DFT results

compound	space group	method	result
La2ScInO6	Fm-3m, cubic	MACE-MPA-0 (machine-learned potential)	cell volume V (Z = 4) 559.9 Å³
CaPtNiGa2	I-4m2, tetragonal	r²SCAN+rVV10	cell volume V 172.6 Å³; number of formula units Z 2
HgGaCl4	P-1, triclinic	LDA	cell volume V (Z = 2) 295.4 Å³
K2Tl2SnCl6	C2/m, monoclinic	r²SCAN+rVV10	cell volume V 716.5 Å³; number of atoms in the cell 22; volume per atom 32.57 Å³